First-principles data

| formula | symmetry | system | functional | remark | specific surface energy [J/m²] |
|---|---|---|---|---|---|
| LaAlTiSnO₆(022̄1) surface | R3, rhombohedral | - | r2SCAN | - | 1.00 |
| CaMg₂F₆(101̄) surface | C2/m, monoclinic | - | r2SCAN | - | 0.58 |
| Pr₃Mo₂N₆(001) surface | I4/mmm, tetragonal | - | r2SCAN | - | 1.28 |
| YAl₂Si₂(0001) surface | P3̄m1, trigonal | - | r2SCAN | - | 0.88 |
| TlCuZrSe₃(110) surface | Cmcm, orthorhombic | 11.0 Å film | HSE06 | - | 0.39 |
| Li₄SeO₅(001) surface | C2/c, monoclinic | terminated by Li over O and Li | r2SCAN | - | 0.70 |
| Li₂NiGe₂(001) surface | I4₁/amd, tetragonal | no spin | r2SCAN | - | 0.76 |
| ordered ZnTe₀.₅Se₀.₅(112̄0) surface | P3m1, trigonal | terminated by Zn₂TeSe over Zn₂TeSe | r2SCAN+rVV10 | - | 0.37 |
| PbHg₃CdZn₄Sn₃O₁₆(110) surface | P1, triclinic | - | r2SCAN | - | 0.84 |
| lithium samarium molybdate(100) surface | P2/c, monoclinic | - | r2SCAN | perhaps lowered by a distortion | 0.52 |
| Cu₈AgAl₂₇As₁₈Se₁₈(001) surface | P4̄m2, tetragonal | - | r2SCAN | may be polar | 0.93 |
| Ba₈CrRh₇F₄₀(100) surface | P1̄, triclinic | - | r2SCAN | - | 0.45 |
| ZrPtAl(101̄1) surface | P6̄2m, hexagonal | - | r2SCAN | - | 1.94 |
| YMoO4 | C2/c | (010) surface, ending in 2 O over Y | r2SCAN+U | - | 0.87 |
| Sc₃PbBiTe(101̄2) surface | P6₃mc, hexagonal | - | r2SCAN+rVV10 | - | 1.06 |
| MnCoSi₂(201) surface | P2₁, monoclinic | - | r2SCAN | - | 1.82 |